Simulation summary

| Crystal | Space group | Method | Result |
|---|---|---|---|
| Fe3Al2Si4 | Cmcm | r2SCAN meta-GGA | resistivity × MFP, worst axis 213 ×10⁻¹⁶ Ω m² |
| C16H22Br6F2As2Sn | P-1 | HSE06+D3(BJ) | lowest zone-center optical phonon frequency (negative if imaginary) 23.75 cm-1 |